DFT results

Hf-Zr-In compound HfZr₆In [Amm2, orthorhombic] by HSE06 (remark: doubtful: it includes the strain energy of another functional's geometry) -> ΔE relative to the P4/mmm configuration 11.59 meV/atom